At the r2SCAN+rVV10 level, the rhombohedral B₆As(011̄2)/cubic PbTiO₃(110) interface shows a work of separation of 3.00 J/m², a shortest distance across of 1.43 Å and an interface dipole of 1.04 eV.

At the DFT-r2SCAN level, Ca₂YAg₂Al₇ (space group #166) shows a field gradient Vzz (Ca) of -0.41 ×10²¹ V/m², a field gradient's asymmetry (Ca) of 0.00, a quadrupole coupling size (Ca) of 0.403 MHz, a highest NQR line (Ca) of 0.086 MHz, a field gradient Vzz (Y) of 3.65 ×10²¹ V/m² and a field gradient's asymmetry (Y) of 0.00.